Simulation summary

With DFT (r2SCAN), we obtain for cubic VNi5 (F-43m) (lattice parameters set to ZrNi5 values) a lowest optical phonon at the zone centre (negative if imaginary) of 58.57 cm⁻¹.
With vdW-DF3-opt2, we obtain for orthorhombic Ga(OH)2F (P212121) a formation energy of -1.73 eV/atom.
Calculations on the (110) surface of BaTiO3 (C2/c) (15.1 Å film) with HISS+SOC yield a surface ionization energy of 7.06 eV.
Calculations on Ca2CuGe2 (C2/m) with DFT (r2SCAN) yield a formation energy of -0.61 eV/atom.
Calculations on tetragonal Ti4TaAg3Al2 (P4mm) (lattice parameters set to Ti4TaRu3Al2 values) with AM05 yield a net magnetic moment of 0.04 μB/atom.
Calculations on BiInO3 (Pnma) with DFT (r2SCAN) yield a percent change of axes for 1 percent of volume (a) of 0.28, a percent change of axes for 1 percent of volume (b) of 0.39 and a percent change of axes for 1 percent of volume (c) of 0.33.
With DFT (r2SCAN), we obtain for cubic Zr6Zn23As (Fm-3m) a reflectance (450 nm) of 52 %, a reflectance (550 nm) of 52 %, a reflectance (633 nm) of 53 % and a reflectance (650 nm) of 54 %.
Calculations on tetragonal FeIr4In3 (P4/mmm) with hybrid DFT (HSE06) yield a volume of 15.9 Å³/atom.